DFT results

Crystal; Symmetry; Method; Result
CsNa5S3; P-3m1; r²SCAN; volume of the conventional unit cell (Z = 2) 483.5 Å³
tetragonal Cr(OH)S; I4₁md; GGA-PBE; "volume of the conventional unit cell 398.7 Å³; number of formula units Z 8"
monoclinic Co₂Cu; P2/m; PET-OMat-S (machine-learned potential); volume of the conventional unit cell (Z = 2) 67.19 Å³
PdNiIn3; P3m1; TM; "volume of the conventional unit cell 92.43 Å³; number of formula units Z 1"